Simulation summary

- Cd3 Hg2 Se3 Te2 (R3m): r²SCAN cell volume (hexagonal axes, 30 atoms) 948.3 Å³
- Al1 Pd2 Y1 (P4/mmm): HSEsol volume of the unit cell 68.90 Å³, number of atoms in the cell 4
- Co3 Ir1 O6 (R3): r2SCAN+U volume of the conventional unit cell (hexagonal axes, Z = 3) 298.5 Å³
- MgBi2O4 (C2/m): r²SCAN unit-cell volume 210.3 Å³, number of atoms in the cell 14
- Lu1 Ru1 Zn4 (F$\bar{4}$3m): PET-OMat-S (machine-learned potential) unit-cell volume 369.8 Å³, number of atoms in the cell 24
- Al2 N3 Y1 (Cmc2$_{1}$): r2SCAN-L cell volume 296.7 Å³, number of atoms in the cell 24
- Al1 O3 Y1 (R$\bar{3}$c): SevenNet-0 (machine-learned potential) volume of the conventional unit cell (hexagonal axes) 312.3 Å³, number of atoms in the cell 30, volume per atom 10.41 Å³
- magnesite (MgCO$_{3}$) (R$\bar{3}$c): PET-OMat-S (machine-learned potential) conventional cell volume (hexagonal axes) 289.4 Å³, number of atoms in the cell 30, volume per atom 9.648 Å³